Simulation summary

PBEsol gives BaLaSmCuO5 [Cmmm] (temperature: 300) a four-phonon scattering fraction for heat-carrying phonons at 300 K (BTE, PBEsol) of 10.3 % and a mean free path at which the normalised cumulative κph reaches 0.5 at 300 K in PBEsol BTE calculations of 14.3 nm.